First-principles data

When an O vacancy defect adjacent to a Hf substitutional on Si in alpha-quartz silica is calculated with HSE06, the binding energy (positive if they attract) (Hf_Si(0) + v_O(0) → Hf_Si–v_O(0)) is 0.06 eV and the binding energy (positive if they attract) (Hf_Si(0) + v_O(-1) → Hf_Si–v_O(-1)) is 0.74 eV. When a Si substitutional on In adjacent to a Si substitutional on In in c-indium oxide is calculated with r2SCAN, the binding energy (positive if they attract) (Si_In(+1) + Si_In(+1) → Si_In–Si_In(+2)) is 0.38 eV. When a S vacancy defect adjacent to a Ti substitutional on Mo in 2H-molybdenum disulfide [P6$_3$/mmc] is calculated with r2SCAN, the binding energy (positive if they attract) (Ti_Mo(0) + v_S(0) → Ti_Mo–v_S(0)) is 0.18 eV, the binding energy (positive if they attract) (Ti_Mo(-1) + v_S(0) → Ti_Mo–v_S(-1)) is 0.23 eV and the binding energy (positive if they attract) (Ti_Mo(-2) + v_S(0) → Ti_Mo–v_S(-2)) is 0.21 eV. When B on Si's site next to N on Si's site in diamond cubic Si [Fd-3m] is calculated with r2SCAN, the binding energy (positive if they attract) (B_Si(-1) + N_Si(+1) → B_Si–N_Si(0)) is 0.58 eV and the binding energy (positive if they attract) (B_Si(-1) + N_Si(0) → B_Si–N_Si(-1)) is 0.09 eV. When an oxygen–hafnium divacancy in ferroelectric orthorhombic hafnium oxide is calculated with HSE06 (remark: the host may rearrange around v_Hf–v_O(0); v_Hf(0) can rearrange into a lower defect; the host may rearrange around v_Hf(0); v_Hf can rearrange into a lower defect), the binding energy (positive if they attract) (between neutral defects) is 6.36 eV. We ran HSE06 on a Si vacancy defect adjacent to a Cl substitutional on C in 4H-silicon carbide (remark: v_Si can rearrange into a lower defect) and found that its binding energy (positive if they attract) (Fermi level at the valence band's top) is 3.31 eV, its binding energy (positive if they attract) (Fermi level at mid-gap) is 5.40 eV and its binding energy (positive if they attract) (between neutral defects) is 7.50 eV. When a Si substitutional on Ga adjacent to a Fe substitutional on Ga in monoclinic gallium oxide is calculated with r2SCAN, the binding energy (positive if they attract) (Fe_Ga(+1) + Si_Ga(+1) → Fe_Ga–Si_Ga(+2)) is -0.30 eV, the binding energy (positive if they attract) (Fe_Ga(0) + Si_Ga(+1) → Fe_Ga–Si_Ga(+1)) is 0.04 eV and the binding energy (positive if they attract) (Fe_Ga(-1) + Si_Ga(+1) → Fe_Ga–Si_Ga(0)) is 0.43 eV. We ran r2SCAN on a La vacancy defect adjacent to a Zr substitutional on La in hexagonal lanthanum oxide (remark: the host may rearrange around Zr_La–v_La(0); the host may rearrange around v_La(-1)) and found that its binding energy (positive if they attract) (Zr_La(+1) + v_La(-1) → Zr_La–v_La(0)) is 0.91 eV. We ran r2SCAN on a Zn substitutional on Al adjacent to a S substitutional on N in 2H-aluminum nitride and found that its binding energy (positive if they attract) (S_N(+1) + Zn_Al(0) → S_N–Zn_Al(+1)) is 0.52 eV and its binding energy (positive if they attract) (S_N(+1) + Zn_Al(-1) → S_N–Zn_Al(0)) is 1.06 eV. When an O vacancy defect adjacent to an In substitutional on Zn in wurtzite zinc oxide is calculated with HSE06, the binding energy (positive if they attract) (In_Zn(+1) + v_O(+2) → In_Zn–v_O(+3)) is -1.29 eV and the binding energy (positive if they attract) (In_Zn(+1) + v_O(0) → In_Zn–v_O(+1)) is 0.57 eV. When an In vacancy defect adjacent to a Li substitutional on Zn in IGZO [P2/m] (ordered alloy structure) is calculated with r2SCAN (remark: Li_Zn–v_In(-4) may not be converged; Li_Zn–v_In can rearrange into a lower defect), the binding energy (positive if they attract) (Li_Zn(-1) + v_In(-3) → Li_Zn–v_In(-4)) is -1.05 eV. When a N substitutional on O adjacent to a C substitutional on O in monoclinic zirconia is calculated with r2SCAN (remark: C_O(+6) may not be converged; a level of C_O–N_O may be missing), the binding energy (positive if they attract) (C_O(+6) + N_O(-1) → C_O–N_O(+5)) is 3.13 eV. We ran PBE0 on a La substitutional on Hf adjacent to an Al substitutional on Zr in ordered Hf$_{0.5}$Zr$_{0.5}$O$_2$ [Pc] (ordered alloy structure) and found that its binding energy (positive if they attract) (Al_Zr(-1) + La_Hf(-1) → Al_Zr–La_Hf(-2)) is 0.13 eV. When As on Ge's site next to F on O's site in rutile GeO2 [P42/mnm] is calculated with HSE06, the binding energy (positive if they attract) (As_Ge(+1) + F_O(+1) → As_Ge–F_O(+2)) is -0.55 eV and the binding energy (positive if they attract) (As_Ge(-1) + F_O(+1) → As_Ge–F_O(0)) is 1.25 eV. When Fe on Ga's site next to interstitial Be in wurtzite GaN [P63mc] is calculated with HSE06, the binding energy (positive if they attract) (Fermi level at the valence band's top) is 0.19 eV, the binding energy (positive if they attract) (Fermi level at mid-gap) is 0.58 eV, the binding energy (positive if they attract) (Fermi level at the conduction band's bottom) is 1.83 eV and the binding energy (positive if they attract) (between neutral defects) is 2.27 eV. We ran r2SCAN on a N-on-B antisite defect adjacent to an Al substitutional on B in hexagonal boron nitride (remark: some electrons of Al_B–N_B(-2) may be the host's own; the host may rearrange around Al_B–N_B(-2); some electrons of Al_B(-2) may be the host's own) and found that its binding energy (positive if they attract) (Al_B(-2) + N_B(0) → Al_B–N_B(-2)) is 1.19 eV.